DFT results

We ran r²SCAN with HSE06 band edges on Zr5Si3/CdSe(0001) (remark: this method failed a lab check: a barrier's change between two contacts on one III–V crystal; this method failed a lab check: a barrier's change between two nitrides or other such compounds on Si or Ge) and found that its electron barrier is -0.376 eV and its hole barrier is 1.79 eV.
We ran r2SCAN on a neutral Bi monovacancy (V_Bi) in Sr2Bi2O2Se3 in C2/m (Bi-rich) and found that its defect formation energy is 3.9 eV.
We ran r²SCAN with spin–orbit coupling on holes in the valence band of magnesium mercury cadmium telluride (MgHg2CdTe4) in I-42m (remark: The undoped crystal's own electrons and holes change the coefficient by 10 μV/K or more up to 10¹⁸ per cm³ at 600 K and up to 10¹⁹ at 900 K, and the second set's often at heavier doping and lower temperature too. Those values, of which some even have their sign reversed, hang on the gap, and on giving electrons and holes the same relaxation time. r2SCAN usually makes a gap too narrow. HSE06 gives these bands a gap of 0.85 eV) and found that its highest power factor over relaxation time (300 K) is 5.7 ×10¹⁰ W/(m K² s), its highest power factor over relaxation time (600 K) is 16 ×10¹⁰ W/(m K² s) and its highest power factor over relaxation time (900 K) is 31 ×10¹⁰ W/(m K² s).
When tin vanadium oxide (SnV3O8) in Cm is calculated with r²SCAN+U and HSE06, the static permittivity is 23.
When Ba3P2Se8 in R-3m is calculated with PBEsol, the volume is 28 Å³/atom.
We ran r2SCAN on SrCuSF in P4/nmm and found that its mean phonon frequency (Sr) is 137 cm-1, its mean phonon frequency (Cu) is 87 cm-1, its mean phonon frequency (S) is 221 cm-1 and its mean phonon frequency (F) is 272 cm-1.
When lanthanum titanium palladium antimonide (La2TiPd4Sb3) in P-4m2 is calculated with r2SCAN, the field gradient Vzz (La) is -4.73 ×10²¹ V/m², the field gradient's asymmetry (La) is 0.41, the quadrupole coupling size (La) is 23.6 MHz, the highest NQR line (La) is 4.97 MHz, the field gradient Vzz (Ti) is -0.58 ×10²¹ V/m² and the field gradient's asymmetry (Ti) is 0.00.
When scandium phosphide (Sc5P2) in P-1 is calculated with r2SCAN, the elastic constant (C45) is 1.9 GPa, the elastic constant (C46) is -2.7 GPa and the elastic constant (C56) is 2.8 GPa.
We ran r²SCAN+rVV10 on rubidium indium aluminum chloride (RbInAl2Cl8) in R-3 and found that its electron mass (in the ab plane) is 0.69 m_e and its electron mass (along c) is 0.96 m_e.
When CuAsO4 in C2/m is calculated with r²SCAN+rVV10, the elastic constant (C11) is 32.0 GPa, the elastic constant (C12) is 8.3 GPa, the elastic constant (C13) is -3.7 GPa, the elastic constant (C22) is 454 GPa, the elastic constant (C23) is 55.4 GPa and the elastic constant (C33) is 127 GPa.
When cobalt germanide (Co3Ge) in Cmcm is calculated with r²SCAN with spin–orbit coupling, the spin magnetisation is 1.09 T.
When CuGa3As2Se2 in P-4m2 is calculated with TM, the volume is 22 Å³/atom.
We ran MS0 on D022 niobium trialuminide and found that its density of states within about 0.4 eV of the Fermi level is 0.159 states/eV per atom.
When CaPO3 in P21/c is calculated with r2SCAN, the energy of formation is -2.8 eV/atom.
When Zr on Dy's site in KDyS2 in R-3m (in the growth that favours it most) is calculated with r²SCAN+rVV10 with HSE06 band edges (remark: further charges may be stable), the formation energy with Fermi level in mid gap is -0.61 eV.
We ran MACE-MPA-0 (machine-learned potential) on intermetallic Sc3Ag2Zn in P4/mmm and found that its shear modulus (Hill average) is 34.26 GPa, its Young's modulus (Hill average) is 88.06 GPa, its elastic constant C11 is 92.23 GPa, its elastic constant C12 is 54.17 GPa, its elastic constant C13 is 56.05 GPa and its elastic constant C33 is 98.54 GPa.
When aluminum arsenide (AlAs7) in P213 is calculated with r²SCAN+rVV10, the net moment is 0.0 μB/atom.
We ran HSE06 on lutetium indium bismuth telluride (LuIn2BiTe4) in P2/m (remark: doubtful: the gap is so narrow that the bands may be crossed or inverted) and found that its calculated smallest direct gap is 0.812 eV.
We ran r²SCAN+U on strontium yttrium chromium oxide (Sr3YCrO6) in R-3c and found that its largest spin moment within a sphere is 2.42 μB, its mean spin splitting in the top 1 eV of filled states is 0.003 eV, its mean spin splitting in the bottom 1 eV of empty states is 0.011 eV and its best other order less best altermagnet is 0.4 meV per magnetic atom.
When Mg2MnSbO6 in P1 is calculated with r²SCAN+U, the gap slope with pressure is -7.9 meV/GPa, the calculated gap slope with log volume is 1.30 eV, the calculated least direct gap slope with log volume is 1.25 eV, the log moment slope with log volume is 0.25 and the hydrostatic bulk modulus is 165 GPa.
When a dilute solid solution of silicon in calcium rhodium boride (Ca3Rh8B6) in Fmmm is calculated with r2SCAN (remark: it replaces B; with a chemical potential of -1.11 eV for the replaced atom), the heat of solution from its element is -1.30 eV.
We ran r2SCAN on CaGeP2 in I-42d and found that its density is 3.14 g/cm³.
When Ac2SiCl2 in P-3m1 is calculated with TASK (remark: doubtful), the hole mass (harmonic mean over directions) is 1.427 m_e.
We ran SCAN on intermetallic VIn4 in Im-3m and found that its calculated band gap is 0.0 eV.